DFT results

formula; symmetry; system; method; remark; result
Cs3NaAg2As2; Pm; -; r2SCAN+rVV10; -; "principal EFG component Vzz at the Na site 1.23 ×10²¹ V/m²; Na-site field-gradient asymmetry parameter 0.47; Na quadrupolar coupling constant CQ (absolute value) 3.10 MHz; highest NQR transition frequency for Na 1.61 MHz; principal EFG component Vzz at the Ag site -20.6 ×10²¹ V/m²; Ag-site field-gradient asymmetry parameter 0.21"
Ag3AsSe4; P-43m; -; SCAN+rVV10; -; electronic DOS in a window of about ±0.2 eV centered on the Fermi energy 0.426 states/eV per atom
indium monotelluride; R3m; -; r2SCAN and r2SCAN+rVV10; -; wavenumber of the highest-lying longitudinal polar phonon 206 cm^-1
C28H22O2S4; P2_1/c; at 1.5 GPa; SCC-DFTB+LJ (tight binding); -; electron effective mass m* 4.02 mₑ
FeH2Br5; P21/m; -; r2SCAN+U+rVV10; -; "principal EFG component Vzz at the Fe site -6.89 ×10²¹ V/m²; Fe-site field-gradient asymmetry parameter 0.66; principal EFG component Vzz at the H site 1.94 ×10²¹ V/m²; H-site field-gradient asymmetry parameter 0.01; H quadrupolar coupling constant CQ (absolute value) 0.134 MHz; highest NQR transition frequency for H 0.101 MHz"
MgIrCuGa intermetallic; F-43m; -; r²SCAN; -; "mean Bader charge on magnesium atoms 1.61 e; mean Bader charge on iridium atoms -1.83 e; mean Bader charge on copper atoms -0.20 e; mean Bader charge on gallium atoms 0.41 e"
Fe14IrGe; Cmmm; -; r²SCAN; -; ΔEf 0.0 eV/atom
C8H7CuIN3; P-1; -; r2SCAN+rVV10; -; "E_above_hull 193 meV atom⁻¹; cohesion energy 4.94 eV/atom; D_calc 2.51 g/cm3; ΔHf (incl. SOC) -0.035 eV/atom"
Zr2NiP2 (zirconium nickel phosphide); P6_3/mmc; -; r²SCAN; metallic, and in good metals electrons carry most of the heat; "electronic thermal conductivity from the Wiedemann–Franz law at 300 K 23 W m⁻¹ K⁻¹; B/G 1.80; longitudinal acoustic velocity 6.82 km s⁻¹; transverse speed of sound 3.85 km s⁻¹; mean sound speed 4.29 km s⁻¹; Debye temperature 506 K; minimum lattice contribution to the thermal conductivity 1.3 W m⁻¹ K⁻¹"
Sc6Ga2ON; Fm-3m; -; r²SCAN; -; "nearest-neighbour Sc–N distance 2.16 angstrom; nearest-neighbour Sc–O distance 2.19 angstrom; nearest-neighbour Sc–Ga distance 3.08 angstrom"
LaAl intermetallic; Cmcm; substitutional cadmium on the aluminum site (10-fold site), 1 in 16; r²SCAN; doubtful; substitution energy 0.4 eV
Zr61Y39 metallic glass; -; -; r²SCAN; "a learned potential made the glass; some cells are partly ordered"; "vibrational specific heat (harmonic, T = 100 K) 0.215 J g⁻¹ K⁻¹; vibrational specific heat (harmonic, T = 150 K) 0.246 J g⁻¹ K⁻¹; vibrational specific heat (harmonic, T = 200 K) 0.258 J g⁻¹ K⁻¹; vibrational specific heat (harmonic, T = 250 K) 0.264 J g⁻¹ K⁻¹; vibrational specific heat (harmonic, T = 300 K) 0.268 J g⁻¹ K⁻¹; vibrational specific heat (harmonic, T = 400 K) 0.271 J g⁻¹ K⁻¹"
CsK4BaMg8Ga8(NO)F48·2H2O; P1; -; HSE06; -; calculated bandgap energy 3.4 eV
cesium nitrate; Pmmn; -; r²SCAN; -; "second-order elastic constant C11 27.3 GPa; second-order elastic constant C12 8.1 GPa; second-order elastic constant C13 11.4 GPa; second-order elastic constant C22 42.6 GPa; second-order elastic constant C23 17.9 GPa; second-order elastic constant C33 41.7 GPa"
Sc5Zr5Sb6 (scandium zirconium antimonide); Amm2; -; r²SCAN; -; DOS(EF) (with SOC) 0.50 per eV per atom
zirconium tungsten molybdate; P3m1; -; r2SCAN+rVV10; has imaginary modes; "phonon ω_min (imaginary modes negative) -31 cm^-1; highest lattice vibrational frequency 1040 cm^-1"
Pt with Au in solid solution (500 K); -; -; r²SCAN; -; "solute segregation energy at the strongest trapping site -0.383 eV; solute relaxation volume 1.98 Å³"
CuGeF6; P-1; -; r²SCAN; -; heat capacity per unit mass at constant volume and 298 K 0.642 J g⁻¹ K⁻¹
La3FeO7; Cmcm; -; r²SCAN; -; V/N 14 Å³ per atom
ZnMo2O4 (zinc molybdenum oxide); Fd-3m; (110) surface plane, 0.5 O (out of MoO2) termination above ZnMoO2, from the bulk band edges; r2SCAN+U; -; conduction band minimum below the vacuum level 3.1 eV
Sn5Ge2Si3; R3m; -; PET-OMAD-S (machine-learned potential); -; ΔEf 0.2 eV/atom
calcite-type GaBO3; R-3c; -; BLYP; -; calculated bandgap energy 3.5 eV
HfTaN3 (hafnium tantalum nitride); Pnma; -; r²SCAN; -; "rigidity modulus 129 GPa; modulus of elasticity 335 GPa"
Ti3NbMo intermetallic; C2/m; -; r²SCAN; -; N(EF) 1.14 per eV per atom